When CuAu-ordered Ga0.5Al0.5As in P-4m2, tetragonal is calculated with r²SCAN, the powder d_eff is 47.7 pm/V, the d_max for E(2ω) ∥ E(ω) is 65.1 pm/V and the Miller's delta is 0.072 pm/V. When Ba3SrMg4F16 in Cm, monoclinic is calculated with r²SCAN, the powder d_eff is 0.05 pm/V, the d_max for E(2ω) ∥ E(ω) is 0.08 pm/V and the Miller's delta is 0.028 pm/V. When SrGeS2 in Pm, monoclinic is calculated with r²SCAN, the powder d_eff is 155 pm/V, the d_max for E(2ω) ∥ E(ω) is 277 pm/V and the Miller's delta is 0.467 pm/V. We ran r²SCAN on Mg2ZnWN4 in I-42m, tetragonal and found that its powder d_eff is 6.51 pm/V, its d_max for E(2ω) ∥ E(ω) is 8.90 pm/V and its Miller's delta is 0.087 pm/V.